DFT results

## LaAlSe3 (Pm-3m)
r2SCAN+D3(BJ) results
conventional cell volume: 116.9 Å³
number of formula units Z: 1
volume per atom: 23.37 Å³

## sodium orthothioborate (R-3c)
GGA-PBE results
cell volume (hexagonal axes): 955.5 Å³
number of formula units Z: 6
volume per atom: 22.75 Å³

## Y2SbO2 (I4/mmm)
optB88-vdW results
unit cell volume (Z = 2): 196.3 Å³

## AgBi3O6 (P2_1/c)
r²SCAN results
unit cell volume (Z = 2): 296.6 Å³
volume per atom: 14.83 Å³

## IrCoPbO6 (P-31c)
GGA-PBEsol results
cell volume (18 atoms): 218.2 Å³

## rock salt yttrium monosulphide
BLYP results
conventional cell volume (Z = 4): 177.4 Å³
volume per atom: 22.18 Å³

## hcp calcium metal
PET-OMAD-S (machine-learned potential) results
unit cell volume: 81.24 Å³
number of atoms in the cell: 2

## vacancy-ordered double perovskite Cs2CrI6
r2SCAN+U+rVV10 results
cell volume (Z = 4): 1448 Å³

## Na2S (P63/mmc)
HSE results
unit cell volume (6 atoms): 121.7 Å³
volume per atom: 20.28 Å³

## Yb-211 (BaYb2CuO5)
RPBE results
volume of the conventional unit cell (36 atoms): 515.9 Å³
volume per atom: 14.33 Å³

## InAlAs2 (Pmn21)
GGA-PBE results
cell volume (8 atoms): 212.4 Å³
volume per atom: 26.56 Å³

## Ag7AuSn2Sb2 (Fmm2)
GGA-PBEsol results
unit cell volume: 962.6 Å³
number of atoms in the cell: 48

## Cs2InPb4 (I422)
r²SCAN results
conventional cell volume (Z = 4): 1394 Å³

## C10H16Cl6 (C2/c)
r2SCAN+rVV10 results
cell volume (128 atoms): 1417 Å³

## Ti4ZrS10 (P-3m1)
r2SCAN+D3(BJ) results
volume of the conventional unit cell: 296.4 Å³
number of atoms in the cell: 15

## NiPt5Sb (P4/mmm)
r²SCAN results
cell volume V: 115.5 Å³
number of formula units Z: 1

## K4ZrCO6 (Imm2)
CHGNet 0.3.0 (machine-learned potential) results
conventional cell volume (24 atoms): 445.5 Å³

## CdZn2Se3 (P6_3mc)
PET-OMat-S (machine-learned potential) results
unit cell volume: 307.9 Å³
number of formula units Z: 2
volume per atom: 25.65 Å³

## Pd2AgB (R3m)
r²SCAN results
unit cell volume (hexagonal axes, Z = 3): 168.8 Å³

## Ti3Ru2 (P4/mmm)
r²SCAN results
unit cell volume (10 atoms): 149.4 Å³

## Hg2STe (I-42d)
GGA-PBEsol results
unit-cell volume: 473.4 Å³
number of atoms in the cell: 16
volume per atom: 29.59 Å³

## SnGe5Si2 (I-4)
SevenNet-0 (machine-learned potential) results
volume of the unit cell: 383.2 Å³
number of formula units Z: 2

## Na2MnSnS4 (I-4)
GGA-PBEsol results
remark: doubtful: it relaxed to a cell whose proportions differ from the given one's by over 8%
unit cell volume: 395.0 Å³
number of atoms in the cell: 16

## BaSrNi4 (Immm)
SG4 results
unit cell volume: 241.5 Å³
number of formula units Z: 2